Computed values

Compound  Space group  Case  Theory  Remark  Result  expt.
half-Heusler HfRhSb(100)  F-43m, #216  half a plane of Rh termination above HfSb, from the bulk band edges  r2SCAN  -  VBM depth below vacuum 4.28 eV  -
orthorhombic RhGa2  Pnma, #62  -  r2SCAN  -  mean imaginary part of the interband dielectric function from 800 to 2500 nm 13  -
CuAu-ordered Ga2AsP  P-4m2  -  r2SCAN  -  average linear thermal expansion coefficient at room temperature 5.9 ×10⁻⁶ K⁻¹; average linear CTE (300–1000 K) 6.6 ×10⁻⁶ K⁻¹; αL (full QHA, 300 K) 6.0 ×10⁻⁶ K⁻¹; mean Gruneisen coefficient γ(300 K) 0.80; thermal pressure coefficient at room temperature 1.4 MPa/K; ΔVZP/V_static 0.42 % of volume  GaP0.5As0.5 (alloy, F-43m): linear thermal expansion coefficient 5.91 10⁻⁶/K (lattice constant measurements)
CsNaMnBr4  P21/m  -  HSE06  -  theoretical lowest direct bandgap 4.74 eV  -
monoclinic Cu3POSe3  Cm, #8  Sb(Se)  r2SCAN, against HSE06's band edges  -  acceptor charge transition level referenced to the VBM 0.88 eV; ionisation energy of the defect's deepest level with respect to the closer band edge 0.39 eV  -
Ag2CdSiS4  I-42m  -  r2SCAN  -  density-of-states mass of conduction electrons 0.22 m0; effective density of states for electrons at room temperature 2.6e+18 per cm³; gap to the next-higher conduction band 1.63 eV; effective mass of holes 1.2 m0; DOS effective mass m*_DOS (holes) 3.0 m0; Nv at room temperature 1.3e+20 per cm³  -
LiNbWO6  P-421m  electrons  HSE06 + SOC  -  thermoelectric power (TEP) at 900 K with doping of 1e+18 per cubic centimetre -841 μV/K; thermoelectric power (TEP) at 900 K with doping of 1e+19 per cubic centimetre -642 μV/K; thermoelectric power (TEP) at 900 K with doping of 1e+20 per cubic centimetre -444 μV/K; thermoelectric power (TEP) at 900 K with doping of 1e+21 per cubic centimetre -246 μV/K  -
Se  C2221  -3% uniaxial strain along [010], other dimensions held  r2SCAN+D3(BJ)  doubtful: it relaxed to a cell whose proportions differ from the given one's by over 8%  directionally averaged hole effective mass (harmonic mean) 0.735 m0; strain energy per atom 2.857 meV per atom; uniaxial tensile stress (negative in compression) -0.655 GPa  unstrained Se (trigonal, P3121): hole mass 1.4 m_e (density-of-states)
half-Heusler HfRuSb(110)  -  17.7 Å film  PBEsol  -  surface energy per unit area 1.62 J m-2  -
triclinic Bi3GeVMoO12  P1, #1  -  HSE06  -  theoretical lowest direct bandgap 3.22 eV  -
orthorhombic GdCrON  Pca21, #29  -  r2SCAN  -  hull distance 364 meV per atom; cohesion energy 5.56 eV atom⁻¹; theoretical density 7.40 g/cm3  -
tetragonal InAl3P2As2  P-4m2, #115  -1% uniaxial strain along [110]  r2SCAN  -  mean strain normal to the load axis 0.341 %  -
In4GaSb5  Imm2  -  HSE12s  -  theoretical bandgap 0.38 eV  Ga0.2In0.8Sb (alloy, F-43m): band gap 0.23 eV (polycrystal, 300 K, electrical and optical)
tetragonal ZrTaMn2  P4/mmm, #123  -  r2SCAN  -  net magnetization 0.11 T; degree of spin polarisation at the Fermi energy -50 %  -
trigonal HfSeS  P3m1, #156  -  GW (G₀W₀@r2SCAN)  -  theoretical bandgap 1.71 eV  -
cubic AlP(110)/tetragonal Bi2O2Se(103) interface  -  -  r2SCAN+rVV10  -  separation work 1.31 J m-2; minimum distance across the interface d_min 1.73 Å; potential step due to the interface dipole 0.76 eV  -